1. K4OBr2 (I4/mmm): r²SCAN + SOC relaxation-time-normalized electrical conductivity of the undoped crystal parallel to the a axis at 900 K 0.0023 ×10¹⁸ per Ω m s, σ<sub>cc</sub>/τ at zero doping and T = 900 K 0.0015 ×10¹⁸ per Ω m s
2. orthorhombic CaPdP<sub>2</sub>O<sub>7</sub> (Imma): r²SCAN + SOC (remark: The undoped crystal's own electrons and holes change the coefficient by 10 μV/K or more up to 10¹⁸ per cm³ at 600 K and up to 10¹⁹ at 900 K, and the second set's often at heavier doping and lower temperature too. Those values hang on the gap, and on giving electrons and holes the same relaxation time. r2SCAN usually makes a gap too narrow. HSE06 gives these bands a gap of 2.38 eV) ratio of electrical conductivity to relaxation time at 600 K without doping 0.017 ×10¹⁸ per Ω m s, ratio of electrical conductivity to relaxation time at 900 K without doping 0.28 ×10¹⁸ per Ω m s
3. orthorhombic MgHg<sub>2</sub>S<sub>3</sub> (Imm2): r²SCAN + SOC (remark: The undoped crystal's own electrons and holes change the coefficient by 10 μV/K or more up to 10¹⁸ per cm³ at 900 K, and the second set's often at heavier doping and lower temperature too. Those values hang on the gap, and on giving electrons and holes the same relaxation time. r2SCAN usually makes a gap too narrow. HSE06 gives these bands a gap of 1.53 eV) ratio of electrical conductivity to relaxation time at 600 K without doping 0.00045 ×10¹⁸ per Ω m s, ratio of electrical conductivity to relaxation time at 900 K without doping 0.019 ×10¹⁸ per Ω m s
4. cubic K<sub>2</sub>Pt (Fm-3m): r²SCAN + SOC (remark: The undoped crystal's own electrons and holes change the coefficient by 10 μV/K or more up to 10¹⁸ per cm³ at 600 K and up to 10²⁰ at 900 K, and the second set's often at heavier doping and lower temperature too. Those values, of which some even have their sign reversed, hang on the gap, and on giving electrons and holes the same relaxation time. HSE06 gives these bands a gap of 1.79 eV; The holes are so heavy that they may hop rather than move in bands, which the calculation assumes) ratio of electrical conductivity to relaxation time at 900 K without doping 0.057 ×10¹⁸ per Ω m s
5. monoclinic PbP<sub>7</sub> (P2<sub>1</sub>/c): HSE06 + SOC ratio of electrical conductivity to relaxation time at 600 K without doping 6.2e-05 ×10¹⁸ per Ω m s, ratio of electrical conductivity to relaxation time at 900 K without doping 0.0057 ×10¹⁸ per Ω m s
6. triclinic Sb<sub>3</sub>SeS<sub>3</sub> (P-1): r²SCAN + SOC (remark: The undoped crystal's own electrons and holes change the coefficient by 10 μV/K or more up to 10²¹ per cm³ at 300 K, up to 10²¹ at 600 K and up to 10²¹ at 900 K, and the second set's often at heavier doping and lower temperature too. Those values, of which some even have their sign reversed, hang on the overlap, and on giving electrons and holes the same relaxation time. r2SCAN can close a real gap. HSE06 gives these bands no gap) ratio of electrical conductivity to relaxation time at 300 K without doping 130 ×10¹⁸ per Ω m s, ratio of electrical conductivity to relaxation time at 600 K without doping 130 ×10¹⁸ per Ω m s, ratio of electrical conductivity to relaxation time at 900 K without doping 120 ×10¹⁸ per Ω m s
7. tetragonal LiRh<sub>2</sub>Si<sub>2</sub> (P4/mbm): r²SCAN + SOC (remark: The undoped crystal's own electrons and holes change the coefficient by 10 μV/K or more up to 10²¹ per cm³ at 300 K, up to 10²¹ at 600 K and up to 10²¹ at 900 K, and the second set's often at heavier doping and lower temperature too. Those values hang on the overlap, and on giving electrons and holes the same relaxation time. HSE06 gives these bands no gap) relaxation-time-normalized electrical conductivity of the undoped crystal parallel to the a axis at 300 K 340 ×10¹⁸ per Ω m s, relaxation-time-normalized electrical conductivity of the undoped crystal parallel to the a axis at 600 K 350 ×10¹⁸ per Ω m s, relaxation-time-normalized electrical conductivity of the undoped crystal parallel to the a axis at 900 K 350 ×10¹⁸ per Ω m s, σ<sub>cc</sub>/τ at zero doping and T = 300 K 410 ×10¹⁸ per Ω m s, σ<sub>cc</sub>/τ at zero doping and T = 600 K 410 ×10¹⁸ per Ω m s, σ<sub>cc</sub>/τ at zero doping and T = 900 K 410 ×10¹⁸ per Ω m s
8. monoclinic FeTa<sub>2</sub>S<sub>6</sub> (Cm): r²SCAN + SOC (remark: The undoped crystal's own electrons and holes change the coefficient by 10 μV/K or more up to 10¹⁸ per cm³ at 900 K, and the second set's often at heavier doping and lower temperature too. Those values hang on the gap, and on giving electrons and holes the same relaxation time. r2SCAN usually makes a gap too narrow) ratio of electrical conductivity to relaxation time at 600 K without doping 7.9e-05 ×10¹⁸ per Ω m s, ratio of electrical conductivity to relaxation time at 900 K without doping 0.0076 ×10¹⁸ per Ω m s